Computed values

Dy2ScAlO6 [P21/c] was studied in r2SCAN, where its unit cell volume equals 223.2 Å³ and its number of atoms in the cell equals 20.
Within HSE06, O₂Sn [Cc, monoclinic] is found to have a unit cell volume (24 atoms) of 560.4 Å³ and a volume per atom of 23.35 Å³.
Cl₅InNb [Imma, orthorhombic] was studied in PBEsol, where its unit cell volume equals 888.6 Å³, its number of formula units Z equals 4 and its volume per atom equals 31.74 Å³.
Fe₂IrNi₂ [R-3m, rhombohedral] was studied in MACE-MPA-0 (machine-learned potential) (remark: not the ground state), where its unit cell volume (hexagonal axes) equals 187.1 Å³ and its number of atoms in the cell equals 15.
Within r2SCAN+SOC, CN₂NbTa₂ [Pm, monoclinic] is found to have a unit cell volume (Z = 1) of 69.97 Å³.
Within PBEsol, Cu2CaGeTe4 [I-42m] is found to have a unit cell volume of 472.4 Å³, a number of atoms in the cell of 16 and a volume per atom of 29.52 Å³.
Within r2SCAN+rVV10, BaNi₂Sb₂ [I4/mmm, tetragonal] is found to have a unit cell volume of 224.8 Å³, a number of atoms in the cell of 10 and a volume per atom of 22.48 Å³.
Within EAM (force field), AgAl₄Ni₂ [R3m, rhombohedral] (remark: doubtful: it relaxed to a cell whose proportions differ from the given one's by over 8%) is found to have a unit cell volume (hexagonal axes) of 320.3 Å³ and a number of formula units Z of 3.
Bi₂InK₂Na [Pmc2₁, orthorhombic] was studied in r2SCAN+rVV10, where its unit cell volume (12 atoms) equals 404.9 Å³.
S₂Te [R-3m, rhombohedral] was studied in r2SCAN+rVV10, where its unit cell volume (hexagonal axes) equals 224.5 Å³ and its number of atoms in the cell equals 9.
Ba₂CrO₅STa [I4mm, tetragonal] was studied in OFR2 (remark: not the ground state), where its unit cell volume (Z = 2) equals 289.6 Å³.
tetragonal AgCl₂Cs was studied in r2SCAN, where its unit cell volume equals 252.4 Å³, its number of formula units Z equals 2 and its volume per atom equals 31.55 Å³.
Within PET-MAD-S 1.6 (machine-learned potential), FNSiSnSr₆ [F-43m, cubic] is found to have a unit cell volume (40 atoms) of 1104 Å³.
MgNSc₃ [Cmmm, orthorhombic] was studied in BEEF-vdW, where its unit cell volume equals 374.8 Å³ and its number of formula units Z equals 4.
Within r2SCAN+rVV10, B₂S₂Te [P-1, triclinic] is found to have a unit cell volume of 1558 Å³, a number of atoms in the cell of 80 and a volume per atom of 19.48 Å³.
Within LDA, Cu₂MnS₃SiTe [Cm, monoclinic] (remark: not the ground state) is found to have a unit cell volume (16 atoms) of 305.9 Å³.
L10 CuNi was studied in PBEsol, where its unit cell volume (Z = 1) equals 21.59 Å³.
HfSi [P6₃/mmc, hexagonal] was studied in PBE, where its unit cell volume equals 80.61 Å³ and its number of formula units Z equals 2.
NiS₈W₄ [P6₃mc, hexagonal] was studied in r2SCAN, where its unit cell volume equals 450.6 Å³ and its number of formula units Z equals 2.
Nb₂O₄Ti [R-3m, rhombohedral] was studied in r2SCAN+U, where its unit cell volume (hexagonal axes) equals 283.5 Å³ and its number of atoms in the cell equals 21.
GaAl3B2As6 [Cm] was studied in PBE, where its unit cell volume equals 481.7 Å³, its number of atoms in the cell equals 24 and its volume per atom equals 20.07 Å³.
AsCdP [C2, monoclinic] was studied in PBEsol, where its unit cell volume (12 atoms) equals 276.3 Å³.
Within r2SCAN, Ta5W3 [R32] is found to have a unit cell volume (hexagonal axes, Z = 3) of 422.1 Å³.
Within SOGGA11, beta-MoSi₂ [P6₂22, hexagonal] is found to have a unit cell volume of 122.6 Å³, a number of atoms in the cell of 9 and a volume per atom of 13.62 Å³.
GaHg₂Pt₃ [P6/mmm, hexagonal] was studied in r2SCAN, where its unit cell volume (12 atoms) equals 235.6 Å³.
Al₂As₃In [I-4m2, tetragonal] was studied in PBEsol, where its unit cell volume (12 atoms) equals 294.6 Å³.
Within r2SCAN, Pt₃RhZn₄ [I4/mmm, tetragonal] is found to have a unit cell volume of 221.6 Å³ and a number of atoms in the cell of 16.
Al₃Co₂Pt [P-3m1, trigonal] was studied in r2SCAN, where its unit cell volume (6 atoms) equals 75.66 Å³.
Within HSE06, CaPtAu2 [P4/mmm] is found to have a unit cell volume (4 atoms) of 73.38 Å³ and a volume per atom of 18.34 Å³.
Within r2SCAN, AlCdInO₄ [P4₁22, tetragonal] is found to have a unit cell volume of 336.6 Å³ and a number of formula units Z of 4.
Within LDA, INOs₂P₂ [Pc, monoclinic] is found to have a unit cell volume of 185.6 Å³, a number of atoms in the cell of 12 and a volume per atom of 15.47 Å³.
Within r2SCAN, Cl₈FeOs [C2/c, monoclinic] is found to have a unit cell volume of 1019 Å³ and a number of atoms in the cell of 40.